First-principles data

Within GGA-PBEsol, MnPt7 (Cmmm) (+0.75% biaxial strain in the (001) plane) is found to have a largest Pt–ligand distance in the first coordination shell of 2.863 Å and a (001) out-of-plane strain of -0.979 %.